Calculated properties

* cubic lanthanum oxide (110) on a cubic copper tantalum sulfide (110) substrate: r2SCAN+rVV10 with HSE06 band edges valence offset (film less substrate) -0.80 eV, conduction offset (film less substrate) 1.26 eV
* Fm-3m KBr(100) on Fm-3m BaS(100): r2SCAN+rVV10 with HSE06 band edges valence offset (film less substrate) -1.42 eV, conduction offset (film less substrate) 1.03 eV